{"formula": "Cu3PSe2S2", "sg": "Pmn21", "xc": "r²SCAN", "B/G": 2.30, "longitudinal wave velocity [km s⁻¹]": 5.03, "v_t [km s⁻¹]": 2.64, "average elastic wave velocity v_m [km s⁻¹]": 2.95, "Debye temperature θ_D [K]": 331, "minimum lattice thermal conductivity [W/mK]": 0.81}
{"formula": "Ba2CeAg5S6", "sg": "C2/m", "xc": "r²SCAN", "barycentre of the filled part of the Ce 4f band referenced to the valence band edge E_v [eV]": -0.28, "S 3p orbital occupancy per atom": 5.0, "barycentre of the filled part of the S 3p band referenced to the valence band edge E_v [eV]": -3.45}
{"formula": "SrNiSn3", "sg": "Pmn21", "xc": "r²SCAN", "imaginary part of the dielectric constant due to interband transitions at 3 eV": 14, "imaginary part of the dielectric constant due to interband transitions at 5 eV": 5.9}
{"formula": "TbRh3B", "sg": "Pm-3m", "xc": "r²SCAN", "imaginary part of the dielectric constant due to interband transitions at 3 eV": 14, "imaginary part of the dielectric constant due to interband transitions at 5 eV": 11}
{"formula": "α-MoSi2", "sg": "I4/mmm", "xc": "LAK", "bulk modulus K [GPa]": 215, "experimental value": "bulk modulus 188.7 GPa (tetragonal, 298 K, about 95% dense, 5.966 g/cc)"}
{"formula": "Hf6Al6N", "sg": "Fd-3m", "xc": "r²SCAN", "imaginary part of the dielectric constant due to interband transitions at 0.5 eV": 70, "imaginary part of the dielectric constant due to interband transitions at 0.75 eV": 40, "imaginary part of the dielectric constant due to interband transitions at 1 eV": 39, "imaginary part of the dielectric constant due to interband transitions at 1.25 eV": 28, "imaginary part of the dielectric constant due to interband transitions at 1.5 eV": 23, "imaginary part of the dielectric constant due to interband transitions at 2 eV": 19}
{"formula": "MgVGaO4", "sg": "Imma", "xc": "PBEsol", "electronic DOS in a window of about ±0.4 eV centered on the Fermi energy [states/eV per atom]": 0.368, "spin polarisation of the electronic states near the Fermi level [%]": 91.10, "maximum local spin moment [μB]": 1.768}
{"formula": "Sr9In4N", "sg": "I4/m", "xc": "r²SCAN", "density [g/cm^3]": 4.12}